First-principles data

Crystal & Symmetry & Functional & Remark & Result \\
\hline
Ba3Se4I2 & C2/c, #15 & r²SCAN+rVV10 & - & VB1–VB2 splitting 0.15 eV \\
MnCsICl6 & C2, #5 & r²SCAN+U+rVV10 & - & energy above the convex hull 140 meV per atom; mass per unit volume 3.10 g/cm3; E_form (SOC) -1.094 eV atom⁻¹ \\
HgAsS2Br & P21/m & r²SCAN+rVV10 shifted to the HSE06 gap & - & long-wavelength index of refraction 3.11; electronic part of the relative permittivity (ε_el) 9.64; zero-frequency electronic birefringence Δn(0) 1.660; birefringence (λ = 589 nm) 0.685; lowest photon energy with direct absorption coefficient α_dir ≥ 1 μm⁻¹ 1.64 eV; computed E_onset − E_g 0.04 eV \\
NbTi2Zr & Pbcm, #57 & DFT (r2SCAN) & the magnetic order is undecided & magnetization M 0.0 μB per atom \\
Cr2FeCuO7 & P1, #1 & r²SCAN+U & - & elastic modulus c11 181 GPa; elastic modulus c12 85.6 GPa; elastic modulus c13 65.0 GPa; elastic modulus c22 163 GPa; elastic modulus c23 59.2 GPa; elastic modulus c33 160 GPa \\
AlNi5 & Cmmm, #65 & DFT (r2SCAN) & - & fractional change in magnetic moment per fractional change in volume 1.38; bulk modulus 205 GPa \\
CuZrMg2 & P4mm, #99 & DFT (r2SCAN) & - & reflectance at a wavelength of 450 nm 57 %; reflectance at a wavelength of 550 nm 52 %; reflectance at a wavelength of 633 nm 52 %; reflectance at a wavelength of 650 nm 52 % \\
HfS2 & R-3m & HSE06 + spin-orbit coupling & - & intrinsic conductivity normalised by the relaxation time τ at 900 K 0.00035 ×10¹⁸ per Ω m s \\